Computed values

Q: What does HSE06 give for a pair made of a vacant silicon site and nitrogen substituting for carbon in β-SiC (remark: shallow levels aren't counted)?
A: The highest stable charge state q_max is 1 e and the most negative stable charge state is -1 e.

Q: What does HSE06 give for Be on Al's site next to Ca on Al's site in wurtzite AlN (P63mc) (remark: the host may rearrange around Be_Al–Ca_Al(+2); shallow levels aren't counted)?
A: The highest stable charge state q_max is 2 e.

Task: estimate the HSE06 result for a pair made of a vacant nitrogen site and magnesium substituting for boron in h-BN (remark: shallow levels aren't counted).
Answer: highest stable charge state q_max 1 e and most negative stable charge state -2 e

Q: What does HSE06 give for a pair made of silicon substituting for gallium and carbon substituting for nitrogen in GaN (remark: shallow levels aren't counted)?
A: The highest stable charge state q_max is 1 e and the most negative stable charge state is 0 e.

Task: estimate the HSE06 result for a pair made of a vacant oxygen site and germanium substituting for yttrium in cubic Y2O3 (remark: shallow levels aren't counted).
Answer: highest stable charge state q_max 3 e and most negative stable charge state -3 e

Task: estimate the HSE06 result for a pair made of nitrogen substituting for oxygen and nitrogen substituting for oxygen in beta-Ga2O3 (C2/m, monoclinic) (remark: shallow levels aren't counted).
Answer: highest stable charge state q_max 3 e and most negative stable charge state -2 e

Task: estimate the HSE06 result for a pair made of nitrogen substituting for oxygen and germanium substituting for zirconium in monoclinic ZrO2 (P2_1/c, monoclinic) (remark: the host may rearrange around Ge_Zr–N_O(+7); Ge_Zr–N_O(+7) may not be converged; shallow levels aren't counted).
Answer: highest stable charge state q_max 7 e

Q: What does HSE06 give for a pair made of sodium substituting for magnesium and gallium substituting for magnesium in MgO (remark: shallow levels aren't counted)?
A: The highest stable charge state q_max is 0 e and the most negative stable charge state is -2 e.

Q: What does HSE06 give for a pair made of hydrogen at an interstitial site and a vacant gallium site in InGaZnO4 (P2/m, monoclinic) (ordered alloy phase) (remark: the host may rearrange around v_Ga–H_i(+1); shallow levels aren't counted)?
A: The highest stable charge state q_max is 1 e.

Q: What does HSE06 give for a pair made of hydrogen at an interstitial site and aluminum substituting for titanium in rutile (TiO2) (remark: sensitive to the host's soft mode; shallow levels aren't counted)?
A: The highest stable charge state q_max is 1 e and the most negative stable charge state is -1 e.

Q: What does HSE06 give for a pair made of hydrogen at an interstitial site and a vacant hafnium site in hafnon (HfSiO4) (remark: the host may rearrange around v_Hf–H_i(+2); shallow levels aren't counted)?
A: The highest stable charge state q_max is 2 e.

Q: What does HSE06 give for Al on Zr's site next to Y on Zr's site in HfZrO4 (Pc) (an ordered alloy) (remark: the host may rearrange around Al_Zr–Y_Zr(+1); shallow levels aren't counted)?
A: The highest stable charge state q_max is 1 e.

Q: What does HSE06 give for a pair made of hydrogen at an interstitial site and nitrogen substituting for tellurium in ZnTe (remark: shallow levels aren't counted)?
A: The highest stable charge state q_max is 0 e.

Task: estimate the HSE06 result for Cl on O's site next to Ge on Al's site in alpha-Al2O3 (R-3c) (remark: shallow levels aren't counted).
Answer: highest stable charge state q_max 2 e and most negative stable charge state -2 e

Task: estimate the HSE06 result for a pair made of phosphorus substituting for silicon and hafnium substituting for silicon in beta-Si3N4 (P6_3/m, hexagonal) (remark: shallow levels aren't counted).
Answer: highest stable charge state q_max 1 e

Q: What does HSE06 give for a pair made of carbon on a lattice site and carbon on a lattice site in Ge (remark: shallow levels aren't counted)?
A: The highest stable charge state q_max is 0 e and the most negative stable charge state is -3 e.

Q: What does HSE06 give for Mg on Hf's site next to Zr on Hf's site in monoclinic HfO2 (P21/c) (remark: the host may rearrange around Mg_Hf–Zr_Hf(+1); a lower state of Mg_Hf–Zr_Hf(+1) may be missing; shallow levels aren't counted)?
A: The highest stable charge state q_max is 1 e.